Calculated properties

formula & space group & system & functional & r2SCAN energy change on adsorption of CH$_4$ without dissociation [eV] \\
\hline
Li4Mn3Fe3Nb2O16 & P1 & (120) surface & r2SCAN & -0.15 \\